We ran r²SCAN+U on copper sulphate [No. 112] and found that its E_hull is 114 meV/atom and its volumetric mass density is 3.43 g/cm³. Measurements on CuSO4 (chalcocyanite, Pnma) find a density of 3.89 g/cm³ (calculated from the cell, X-ray cell). We ran r²SCAN+rVV10 on CmAtBr2 [C2/m] and found that its E_hull is 41 meV/atom, its volumetric mass density is 6.36 g/cm³, its net magnetisation is 0.00 μB per formula unit and its formation energy with SOC is -1.682 eV per atom. We ran DFT (r2SCAN) on Pr2Cu2O2TeSe [P4mm] (remark: 4f levels left out) and found that its E_hull is 29 meV/atom, its volumetric mass density is 7.06 g/cm³ and its formation energy with SOC is -2.028 eV per atom. When AgCuF3 [No. 14] is calculated with DFT (r2SCAN), the E_hull is 1 meV/atom, the E_coh is 3.45 eV per atom and the volumetric mass density is 5.99 g/cm³. When platinic sulfate [No. 14] is calculated with r²SCAN+rVV10, the E_hull is 55 meV/atom, the E_coh is 4.20 eV per atom, the volumetric mass density is 4.50 g/cm³ and the formation energy with SOC is -1.019 eV per atom. We ran r²SCAN+U on Cs4BaPu3O12 [No. 148] and found that its E_hull is 45 meV/atom and its volumetric mass density is 7.23 g/cm³. When anhydrous carnotite (KUVO6) is calculated with DFT (r2SCAN), the E_hull is 0.0 meV/atom, the E_coh is 6.03 eV per atom, the volumetric mass density is 4.92 g/cm³ and the formation energy with SOC is -2.932 eV per atom. We ran r²SCAN+rVV10 on C11H16O2S5 [P21] and found that its E_hull is 176 meV/atom, its E_coh is 4.34 eV per atom and its volumetric mass density is 1.57 g/cm³. We ran r²SCAN+rVV10 on RbSrTmBr6 [No. 163] (remark: 4f levels left out) and found that its E_hull is 32 meV/atom and its volumetric mass density is 3.96 g/cm³. When CsHgBe2F8 [No. 12] is calculated with DFT (r2SCAN), the E_hull is 66 meV/atom, the E_coh is 3.97 eV per atom, the volumetric mass density is 4.36 g/cm³ and the formation energy with SOC is -2.657 eV per atom. We ran DFT (r2SCAN) on CaMnSe2 [No. 166] and found that its E_hull is 59 meV/atom, its E_coh is 4.17 eV per atom and its volumetric mass density is 4.56 g/cm³. When Rb3V2Cl9 [No. 194] is calculated with r²SCAN+U+rVV10, the E_hull is 0.0 meV/atom and the volumetric mass density is 3.06 g/cm³. When Na3MnRh3O8 [R-3m] is calculated with r²SCAN+U, the E_hull is 5 meV/atom and the volumetric mass density is 5.51 g/cm³. We ran r²SCAN+rVV10 on Sr3Sb2Te2S4 [No. 166] and found that its E_hull is 35 meV/atom, its E_coh is 4.03 eV per atom, its volumetric mass density is 4.69 g/cm³ and its formation energy with SOC is -1.413 eV per atom. When LiTlPuCl5 [No. 15] is calculated with r²SCAN+rVV10, the E_hull is 76 meV/atom, the E_coh is 3.82 eV per atom, the volumetric mass density is 4.48 g/cm³ and the formation energy with SOC is -1.999 eV per atom. When cupric tetrafluoroborate [No. 12] is calculated with r²SCAN+rVV10, the E_hull is 42 meV/atom, the E_coh is 4.84 eV per atom and the volumetric mass density is 3.14 g/cm³. When FeV3O8 [No. 2] is calculated with r²SCAN+U, the E_hull is 18 meV/atom and the volumetric mass density is 4.05 g/cm³. We ran DFT (r2SCAN) on PaGeO4Cl [No. 12] and found that its E_hull is 40 meV/atom, its E_coh is 5.95 eV per atom, its volumetric mass density is 5.92 g/cm³ and its formation energy with SOC is -2.690 eV per atom. We ran r²SCAN+rVV10 on In2SbP [P-4m2] and found that its E_hull is 51 meV/atom, its E_coh is 3.13 eV per atom, its volumetric mass density is 5.32 g/cm³ and its formation energy with SOC is -0.228 eV per atom. When KTlIrF6 [No. 163] is calculated with DFT (r2SCAN), the E_hull is 44 meV/atom, the E_coh is 3.82 eV per atom, the volumetric mass density is 5.53 g/cm³ and the formation energy with SOC is -2.122 eV per atom. When anhydrous zinc sulfate [No. 216] is calculated with DFT (r2SCAN), the E_hull is 97 meV/atom, the E_coh is 4.10 eV per atom and the volumetric mass density is 2.27 g/cm³. In experiments on ZnSO4 (Pnma), the cohesive energy is 2389 kJ/mol (enthalpy of atomisation at 298.15 K). In experiments on ZnSO4 (orthorhombic, Pnma), the density is 3.8 g/cm³ (298 K). We ran r²SCAN+rVV10 on Ag2CdSiTe4 [No. 121] and found that its E_hull is 13 meV/atom, its E_coh is 2.99 eV per atom, its volumetric mass density is 5.81 g/cm³ and its formation energy with SOC is -0.171 eV per atom. We ran r²SCAN+rVV10 on Cs2KScAs2 [No. 72] and found that its E_hull is 0.0 meV/atom, its E_coh is 3.05 eV per atom and its volumetric mass density is 3.86 g/cm³. We ran r²SCAN+U on K3Ni2AsO6 [No. 12] and found that its E_hull is 194 meV/atom and its volumetric mass density is 4.67 g/cm³. When Rb2BaH4 [No. 122] is calculated with DFT (r2SCAN), the E_hull is 29 meV/atom, the E_coh is 2.23 eV per atom and the volumetric mass density is 3.45 g/cm³. We ran r²SCAN+rVV10 on K3ScP2 [No. 72] and found that its E_hull is 0.0 meV/atom, its E_coh is 3.18 eV per atom and its volumetric mass density is 1.99 g/cm³. When Mg2NbPd3Sb3 [No. 9] is calculated with DFT (r2SCAN), the E_hull is 0.0 meV/atom, the E_coh is 3.91 eV per atom, the volumetric mass density is 7.42 g/cm³ and the formation energy with SOC is -0.597 eV per atom. When Rb3PbCr2Br9 [No. 8] is calculated with r²SCAN+U+rVV10, the E_hull is 43 meV/atom, the volumetric mass density is 4.39 g/cm³ and the formation energy with SOC is -1.358 eV per atom. We ran r²SCAN+rVV10 on Ba3Nb2S9 [P21/c] and found that its E_hull is 0.0 meV/atom, its E_coh is 5.10 eV per atom and its volumetric mass density is 4.16 g/cm³. When Rb5CuAs2 [No. 194] is calculated with r²SCAN+rVV10, the E_hull is 7 meV/atom, the E_coh is 2.22 eV per atom and the volumetric mass density is 3.64 g/cm³. When C12H19NO7 [No. 4] is calculated with r²SCAN+rVV10, the E_hull is 210 meV/atom, the E_coh is 4.56 eV per atom and the volumetric mass density is 1.52 g/cm³. We ran r²SCAN+rVV10 on C13H13BrCuN2O2 [No. 2] and found that its E_hull is 227 meV/atom, its E_coh is 4.89 eV per atom and its volumetric mass density is 1.98 g/cm³.